DFT results

Cd2Ta3O8 (No. 12) / PBEsol / unit-cell volume (Z = 2) 344.1 Å³
CoZr3Ni2Si3 (No. 156) / PBE / unit-cell volume 151.0 Å³ / number of formula units Z 1